tetragonal lanthanum platinum silicide (LaPtSi) (space group #109) was studied in DFT-r2SCAN, where its net magnetic moment equals 0.00 μB per formula unit.
Mo4Co2C (space group Fd-3m) was studied in DFT-r2SCAN, where its total spin moment per formula unit equals 1.86 μB.
Within DFT-PBE, cubic Cs6TeI2 (space group #225) is found to have a total spin moment of 0.00 μB/formula unit.
Within DFT-PBE, tetragonal cobalt nickel oxide (CoNiO2) (space group #123) (remark: not the ground state) is found to have a net moment of 4.35 μB/formula unit.
Within DFT-r2SCAN, monoclinic Ba-Ni compound Ba5Ni (space group #8) is found to have a total magnetic moment of 0.01 μB/formula unit.
Zr4ZnC2 (space group Cmcm) was studied in DFT-r2SCAN, where its total magnetic moment equals 0.00 μB/formula unit.
Within DFT-r2SCAN, hexagonal Hf2CP (space group #194) is found to have a total magnetic moment of 0.00 μB/formula unit.
Sr3RuO6 (space group C2/m) was studied in DFT-r2SCAN (remark: another spin order may be lower), where its magnetic moment equals 2.0 μB/formula unit.